DFT results

r2SCAN+rVV10 gives CuAu-type In0.5Ga0.5As a unit cell volume (4 atoms) of 100.9 Å³ and a volume per atom of 25.22 Å³.
PBEsol gives Sn2Sb2Te5 (Cm) a unit-cell volume of 581.1 Å³ and a number of formula units Z of 2.
HSE06 predicts that FeCoGa2 (C2/m) (remark: doubtful: it relaxed to a cell whose proportions differ from the given one's by over 8%) has a volume of the unit cell (8 atoms) of 104.0 Å³.
r²SCAN predicts that CaMg3Ti4N8 (P1) has a unit-cell volume (16 atoms) of 206.5 Å³.
r²SCAN predicts that HfMnAu4 (C2/m) has a conventional cell volume (Z = 2) of 212.4 Å³ and a volume per atom of 17.70 Å³.
PBEsol gives gallium(III) nitride (GaN) (R-3m) a cell volume V (hexagonal axes) of 142.5 Å³, a number of atoms in the cell of 12 and a volume per atom of 11.87 Å³.
HSE12s predicts that WAlS4 (C2/m) has a unit cell volume of 452.7 Å³ and a number of formula units Z of 4.
PBE+D3(BJ) gives antimony triselenide (Sb2Se3) (C2/m) a unit cell volume (Z = 4) of 522.0 Å³ and a volume per atom of 26.10 Å³.
PET-MAD-S 1.6 (machine-learned potential) gives MgZrIn (P4/nmm) a volume of the unit cell (Z = 2) of 135.5 Å³.
MACE-MPA-0 (machine-learned potential) gives α-germanium a volume of the unit cell (8 atoms) of 187.1 Å³ and a volume per atom of 23.38 Å³.
LDA predicts that LiRuF6 (R-3) (remark: doubtful: it relaxed to a cell whose proportions differ from the given one's by over 8%) has a volume of the conventional unit cell (hexagonal axes, Z = 3) of 261.7 Å³.
PBEsol predicts that Zr2MoRu3Si3 (Amm2) has a cell volume of 269.2 Å³, a number of formula units Z of 2 and a volume per atom of 14.96 Å³.
PBEsol gives V4AgAuS8 (Cm) a volume of the conventional unit cell (28 atoms) of 518.0 Å³ and a volume per atom of 18.50 Å³.
r2SCAN+rVV10 predicts that Cs2BeSnTe4 (Fddd) has a volume of the unit cell of 2596 Å³ and a number of atoms in the cell of 64.
rev-vdW-DF2 predicts that indium monosulfide (InS) (R-3m) has a volume of the conventional unit cell (hexagonal axes) of 321.3 Å³, a number of atoms in the cell of 12 and a volume per atom of 26.77 Å³.
PBEsol predicts that Co5AlSi4 (P4/mmm) has a conventional cell volume of 106.1 Å³ and a number of atoms in the cell of 10.